DFT results

r2SCAN meta-GGA run on rhombohedral B2CaO6Ti (space group #148) finished: net magnetization = 0.00 μB per atom
r2SCAN meta-GGA run on hexagonal ZnTe (zinc telluride) (space group #181), +2.25% [0001]/[1-100] shear strain finished: lowest zone-center optical phonon frequency (negative if imaginary) = 51.93 cm^-1
HSEsol+SOC run on Sc5Bi (space group Cmmm), (100) surface, 4.5 Å film finished: E_vac − E_F = 3.33 eV
r2SCAN meta-GGA run on Li5GaS4 (space group P21/m) finished: E above hull = 15 meV per atom, atomisation energy per atom = 3.62 eV atom⁻¹, ρ_calc = 2.30 g/cm^3
r2SCAN+rVV10 run on rhombohedral PaRb3S8Sc3 (space group #166) finished: abs(C_Q) for Sc = 2.89 MHz, frequency of the uppermost Sc NQR line = 0.591 MHz
r2SCAN meta-GGA run on orthorhombic SrMoO4 (strontium molybdate(VI)) (space group #63) finished: ω_max = 946 cm^-1, highest Γ-point LO phonon wavenumber = 946 cm^-1, phonon band centre = 352 cm^-1, Debye temperature θ_D from the average phonon frequency = 676 K, maximum phonon gap = 411 cm^-1, energy of zero-point lattice vibrations = 65.5 meV per atom; vs observed: SrMoO4 (scheelite, I41/a): Debye temperature = 252 K (from elastic constants)
DFT (PBEsol) run on V3Pd2 (space group I4/mmm), neutral V vacancy (13-fold site), 25-atom cell finished: D(E) averaged from about 0.4 eV below to about 0.4 eV above E_F = 0.958 states/eV per atom
r2SCAN+rVV10 run on film of P31c Si3N4(10-10) on Cmcm La3TaO7(001) finished: work of separation W_sep = 2.72 J/m², shortest distance across the interface = 1.61 angstrom
r2SCAN+SOC run on ullmannite-type BiIrTe, p-type carriers (remark: The undoped crystal's own electrons and holes change the coefficient by 10 μV/K or more up to 10¹⁸ per cm³ at 600 K and up to 10¹⁹ at 900 K, and the second set's often at heavier doping and lower temperature too. Those values hang on the gap, and on giving electrons and holes the same relaxation time. r2SCAN usually makes a gap too narrow. HSE06 gives these bands a gap of 0.86 eV) finished: (S²σ/τ)_max at T = 300 K = 14 ×10¹⁰ W/(m K² s), (S²σ/τ)_max at T = 600 K = 37 ×10¹⁰ W/(m K² s), (S²σ/τ)_max at T = 900 K = 52 ×10¹⁰ W/(m K² s)
r2SCAN meta-GGA run on monoclinic Eu2F8Rb (space group #12), absolute temperature 300 K (remark: metallic, and in good metals electrons carry most of the heat; the lattice part leaves out scattering by electrons, so may be too high) finished: intragranular κ_lat along the a axis (grain size 100 nm) = 2.0 W/m-K, lattice contribution to the thermal conductivity along b within one grain of size 100 nm = 1.4 W/m-K, lattice contribution to the thermal conductivity along c within one grain of size 100 nm = 2.1 W/m-K
r2SCAN meta-GGA run on monoclinic CCoFe2Ga (space group #12) finished: V_zz at the Fe nucleus = -9.84 ×10²¹ V/m², iron electric field gradient (EFG) asymmetry parameter = 0.24, V_zz at the Co nucleus = -6.46 ×10²¹ V/m², cobalt electric field gradient (EFG) asymmetry parameter = 0.58, abs(C_Q) for Co = 65.6 MHz, frequency of the uppermost Co NQR line = 13.6 MHz
r2SCAN+rVV10 and r2SCAN run on chalcopyrite AsGa2Sb finished: maximum longitudinal piezoelectric coefficient e_33* = 0.27 C/m², maximum longitudinal piezoelectric coefficient d_33* = 2.6 pC/N, maximum shear piezoelectric coefficient d = 4.5 pC/N, abs(d_h) = 0.0 pC/N, highest longitudinal piezoelectric coefficient g = 19.2 mV m/N, maximum k_t² = 0.4 %